First-principles data

Ba6N3Se in P21/m; HSE; theoretical band gap: 0.0 eV
PtCo2W in I-4m2; r²SCAN; theoretical band gap: 0.0 eV
Fe2BiI8 in Cm; r²SCAN+U+rVV10; theoretical band gap: 1.0 eV
ordered In0.625Al0.375P0.5Sb0.5 in R3m; HISS+SOC; theoretical band gap: 0.2 eV
Cu2CdGeTe1.5Se2.5 in I-42m, randomly mixed alloy; HSE; theoretical band gap: 0.8 eV
Np2CuLiO2Te2 in P-4m2; r²SCAN; theoretical band gap: 1.4 eV
Zn2Pt5Si in Pbam; HSE; theoretical band gap: 0.0 eV
MnMgSe2 in P-4m2; HSE; theoretical band gap: 3.5 eV
HfU2K2S6 in C2/m; r²SCAN+rVV10; theoretical band gap: 0.0 eV
SrRbCsS2O8 in R3m, on the lattice of CsRbSrSe2O8; HISS; theoretical band gap: 8.1 eV
neptunium pentoxide in C2/c; r²SCAN; theoretical band gap: 1.2 eV
ordered Zr0.8Ti0.2Se in C2/m; r²SCAN; theoretical band gap: 0.0 eV
Cs5HBr4 in C2/m; HSE; theoretical band gap: 4.1 eV
Sn3SiGe4 in Cm, +1.5% uniaxial strain along [001]; r²SCAN+SOC; theoretical band gap: 0.0 eV
Sn3Ir2Sc3 in P-62m; HSE; theoretical band gap: 0.0 eV
potassium chromite in P6_3/mmc; HSE; theoretical band gap: 4.9 eV
LiZrMg2 in P4/mmm; mBEEF; theoretical band gap: 0.0 eV
Sn2Fe2Y in I4/mmm, on the lattice of YPd2Sn2; v2-sregTM; theoretical band gap: 0.0 eV
SnNi2Sc2 in Immm; r²SCAN; theoretical band gap: 0.0 eV
BeCa2N2 in I4/mmm; HSE; theoretical band gap: 2.0 eV
BiTlLi2Br6 in R-3; HSE; theoretical band gap: 3.7 eV
Ce2CaNa3S6 in C2/m; r²SCAN; theoretical band gap: 0.0 eV
FeSc2Ge2 in C2/m; HSE; theoretical band gap: 0.0 eV
alpha-cesium lead iodide; HSE; theoretical band gap: 1.8 eV